Computed values

| Compound | Symmetry | Method | Remark | Energy relative to the I-42m order [meV/atom] |
|---|---|---|---|---|
| Cu$_{2}$CrSe$_{4}$ | C2, no. 5 | r2SCAN+rVV10 | doubtful: it includes the strain energy of another functional's geometry | 63.82 |